Formula, Symmetry, Theory, Result
Mg2ZnAs2, "P3m1, #156", DFT-r2SCAN, volume of the conventional unit cell 99.75 Å³; number of atoms in the cell 5; volume per atom 19.95 Å³
SrRuRhSi2, I-4m2, DFT-r2SCAN, volume of the conventional unit cell 181.3 Å³; number of atoms in the cell 10